Simulation summary

PBEsol+DMFT run on Rh6CrReAs8 in Cm finished: electronic heat capacity coefficient γ = 41.47 mJ/(mol K²)
r2SCAN run on Ti3NbRu4 in Pmmm finished: energy above hull = 14 meV/atom, cohesive energy = 6.40 eV/atom, states at Fermi level = 0.32 per eV per atom, unenhanced Sommerfeld coefficient = 6.08 mJ/(mol K²), density = 9.01 g/cm³
r2SCAN run on Mg4IrGe in C2/c finished: energy above hull = 146 meV/atom, cohesive energy = 3.22 eV/atom, states at Fermi level = 0.54 per eV per atom, unenhanced Sommerfeld coefficient = 7.62 mJ/(mol K²), density = 4.87 g/cm³, formation energy with spin-orbit coupling = -0.243 eV/atom
PBEsol+DMFT run on tetragonal LaRh2AsP in I4mm finished: electronic heat capacity coefficient γ = 14.395 mJ/(mol K²)
r2SCAN run on cubic Co4SnSe8 in F-43m finished: vibrational entropy (50 K) = 36 J/(mol K), vibrational entropy (100 K) = 126 J/(mol K), vibrational entropy (200 K) = 291 J/(mol K), vibrational entropy (298 K) = 407 J/(mol K), vibrational entropy (600 K) = 624 J/(mol K), vibrational entropy (1000 K) = 788 J/(mol K)
r2SCAN run on SrAgGa2Si in Imm2 finished: energy above hull = 22 meV/atom, cohesive energy = 3.38 eV/atom, states at Fermi level = 0.22 per eV per atom, unenhanced Sommerfeld coefficient = 2.60 mJ/(mol K²), density = 5.88 g/cm³
r2SCAN run on hexagonal Ba3HfIr2O9 in P63/mmc finished: isochoric heat capacity (50 K) = 69 J/(mol K), isochoric heat capacity (100 K) = 153 J/(mol K), isochoric heat capacity (200 K) = 253 J/(mol K), isochoric heat capacity (298 K) = 303 J/(mol K), isochoric heat capacity (600 K) = 352 J/(mol K), isochoric heat capacity (1000 K) = 366 J/(mol K)
PET-MAD, anharmonic (SCPH), at 300 K, on a structure that the potential relaxed and DFT didn't run on AgSe2 in Pnnm, temperature: 300 finished: volume at 300 K by SCPH in a learned potential = 23.85 Å³ per atom, vibrational entropy at 300 K by SCPH in a learned potential = 129.0 J/(mol K)
PBEsol+DMFT run on orthorhombic NbRu in Pmmn finished: electronic heat capacity coefficient γ = 7.356 mJ/(mol K²)
r2SCAN+rVV10 run on rhombohedral Eu2PBr in R-3m finished: energy above hull = 0.0 meV/atom, cohesive energy = 4.28 eV/atom, states at Fermi level = 0.40 per eV per atom, unenhanced Sommerfeld coefficient = 3.72 mJ/(mol K²), density = 6.08 g/cm³
r2SCAN run on MgGa3 in Pm-3m finished: lowest optical phonon at the zone centre (negative if imaginary) = 96.48 cm⁻¹, mean linear thermal expansion coefficient at 300 K = 27.22 10⁻⁶/K, mean Grüneisen parameter at 300 K = 2.145, heat capacity at constant pressure at 300 K = 102.28 J/(mol K), entropy at 298.15 K = 164.32 J/(mol K)
PBEsol+DMFT run on trigonal MoPt3Si5 in P3m1 finished: electronic heat capacity coefficient γ = 10.692 mJ/(mol K²)
r2SCAN run on RhPtAgSn in F-43m finished: energy above hull = 83 meV/atom, cohesive energy = 4.55 eV/atom, states at Fermi level = 0.64 per eV per atom, unenhanced Sommerfeld coefficient = 6.04 mJ/(mol K²), density = 13.29 g/cm³, formation energy with spin-orbit coupling = -0.219 eV/atom
r2SCAN+rVV10 run on monoclinic LiBaPaTe3 in P21/m finished: energy above hull = 31 meV/atom, cohesive energy = 4.42 eV/atom, states at Fermi level = 0.09 per eV per atom, unenhanced Sommerfeld coefficient = 1.26 mJ/(mol K²), density = 6.30 g/cm³, formation energy with spin-orbit coupling = -1.376 eV/atom
r2SCAN+rVV10 run on rhombohedral Zn3In2Se6 in R3 finished: isochoric heat capacity (50 K) = 102 J/(mol K), isochoric heat capacity (100 K) = 189 J/(mol K), isochoric heat capacity (200 K) = 248 J/(mol K), isochoric heat capacity (298 K) = 262 J/(mol K), isochoric heat capacity (600 K) = 271 J/(mol K), isochoric heat capacity (1000 K) = 273 J/(mol K)
r2SCAN+rVV10 run on hexagonal SrP in P-62m finished: isochoric heat capacity (50 K) = 14.2 J/(mol K), isochoric heat capacity (100 K) = 31.2 J/(mol K), isochoric heat capacity (200 K) = 43.2 J/(mol K), isochoric heat capacity (298 K) = 46.6 J/(mol K), isochoric heat capacity (600 K) = 49.0 J/(mol K), isochoric heat capacity (1000 K) = 49.6 J/(mol K)
PBEsol+DMFT run on orthorhombic PtCo4Ni3 in Pmm2 finished: electronic heat capacity coefficient γ = 147.36 mJ/(mol K²)
r2SCAN, quasi-harmonic to first order, at constant pressure, with the electrons' part, if any run on orthorhombic MnNiZn in Cmcm finished: heat capacity at constant pressure at 300 K by r2SCAN = 72.6 J/(mol K)
r2SCAN run on tetragonal PdAu8 in I4/mmm finished: energy above hull = 0.0 meV/atom, cohesive energy = 3.54 eV/atom, states at Fermi level = 0.28 per eV per atom, unenhanced Sommerfeld coefficient = 5.85 mJ/(mol K²), density = 18.04 g/cm³, formation energy with spin-orbit coupling = -0.048 eV/atom
r2SCAN run on cubic Pd7Bi in Fm-3m finished: energy above hull = 9 meV/atom, cohesive energy = 4.01 eV/atom, states at Fermi level = 1.18 per eV per atom, unenhanced Sommerfeld coefficient = 22.24 mJ/(mol K²), density = 12.38 g/cm³, formation energy with spin-orbit coupling = -0.111 eV/atom
r2SCAN run on tetragonal MnFeZn in I4mm finished: energy above hull = 79 meV/atom, cohesive energy = 3.12 eV/atom, states at Fermi level = 0.42 per eV per atom, unenhanced Sommerfeld coefficient = 3.00 mJ/(mol K²), density = 7.32 g/cm³
r2SCAN run on full-Heusler ScCo2Sn finished: vibrational entropy (50 K) = 6.4 J/(mol K), vibrational entropy (100 K) = 32.4 J/(mol K), vibrational entropy (200 K) = 82.8 J/(mol K), vibrational entropy (298 K) = 118.4 J/(mol K), vibrational entropy (600 K) = 185.2 J/(mol K), vibrational entropy (1000 K) = 235.6 J/(mol K)
r2SCAN run on NbVCo2 in P4/mmm finished: energy above hull = 26 meV/atom, cohesive energy = 5.25 eV/atom, states at Fermi level = 0.46 per eV per atom, unenhanced Sommerfeld coefficient = 4.36 mJ/(mol K²), density = 8.14 g/cm³
r2SCAN run on cubic Ba6Sr2RhAu in Fm-3m finished: energy above hull = 35 meV/atom, cohesive energy = 2.72 eV/atom, states at Fermi level = 0.76 per eV per atom, unenhanced Sommerfeld coefficient = 18.0 mJ/(mol K²), density = 4.12 g/cm³, formation energy with spin-orbit coupling = -0.252 eV/atom
r2SCAN run on hexagonal Ru6ZnP4 in P-6m2 finished: energy above hull = 46 meV/atom, cohesive energy = 5.28 eV/atom, states at Fermi level = 0.43 per eV per atom, unenhanced Sommerfeld coefficient = 11.1 mJ/(mol K²), density = 8.94 g/cm³
r2SCAN run on Au2Pb with Zn on 3 of 16 Au sites and Bi on 2 of 8 Pb sites finished: volume change on forming from the elements = -4.77 %, heat of formation = -0.0822 eV/atom, energy above competing phases = 0.026 eV/atom
r2SCAN run on orthorhombic MnPt3 in Cmmm finished: energy above hull = 59 meV/atom, cohesive energy = 5.52 eV/atom, states at Fermi level = 0.80 per eV per atom, unenhanced Sommerfeld coefficient = 7.60 mJ/(mol K²), density = 17.66 g/cm³, formation energy with spin-orbit coupling = -0.433 eV/atom
r2SCAN run on orthorhombic Fe6CoAl in Cmmm finished: energy above hull = 26 meV/atom, cohesive energy = 4.67 eV/atom, states at Fermi level = 0.40 per eV per atom, unenhanced Sommerfeld coefficient = 7.60 mJ/(mol K²), density = 7.35 g/cm³
r2SCAN run on rhombohedral La3Ir8In in R3m finished: energy above hull = 53 meV/atom, cohesive energy = 6.50 eV/atom, states at Fermi level = 1.17 per eV per atom, unenhanced Sommerfeld coefficient = 33.0 mJ/(mol K²), density = 15.36 g/cm³, formation energy with spin-orbit coupling = -0.576 eV/atom
r2SCAN run on orthorhombic CoNi2 in Pnma finished: energy above hull = 10 meV/atom, cohesive energy = 4.68 eV/atom, states at Fermi level = 0.65 per eV per atom, unenhanced Sommerfeld coefficient = 4.62 mJ/(mol K²), density = 9.22 g/cm³
r2SCAN run on hexagonal NaNbSe2 in P63/mmc finished: vibrational entropy (50 K) = 8.8 J/(mol K), vibrational entropy (100 K) = 36.4 J/(mol K), vibrational entropy (200 K) = 88.0 J/(mol K), vibrational entropy (298 K) = 123.6 J/(mol K), vibrational entropy (600 K) = 191.2 J/(mol K), vibrational entropy (1000 K) = 241.6 J/(mol K)
r2SCAN run on monoclinic Sc3Cu2Al4 in C2/m finished: energy above hull = 54 meV/atom, cohesive energy = 4.26 eV/atom, states at Fermi level = 0.63 per eV per atom, unenhanced Sommerfeld coefficient = 13.32 mJ/(mol K²), density = 3.93 g/cm³